| crystal | symmetry | method | result |
|---|---|---|---|
| NaCdP | Pnma | r²SCAN | NN Cd–P separation 2.64 Å; NN Na–P separation 2.94 Å |
| Ca3MnBr2Cl6 | C2/m | HSE | calculated energy gap 5.32 eV |